Q: What does PBEsol + SOC give for tetragonal Ta₄Nb (I4/m)?
A: The superconducting transition temperature for μ* = 0.10 is 11 K and the superconducting transition temperature for μ* = 0.16 is 7.2 K.

Q: What does r²SCAN give for AgSe2 (Pnnm)?
A: The superconducting transition temperature for μ* = 0.10 is 1.7 K and the superconducting transition temperature for μ* = 0.16 is 0.63 K.

Q: What does r²SCAN give for orthorhombic Pd₂Si (Pnma)?
A: The superconducting transition temperature for μ* = 0.10 is 0.00 K and the superconducting transition temperature for μ* = 0.16 is 0.00 K.

Q: What does r²SCAN give for orthorhombic ZrNbP (Pnma)?
A: The superconducting transition temperature for μ* = 0.10 is 0.59 K and the superconducting transition temperature for μ* = 0.16 is 0.00 K.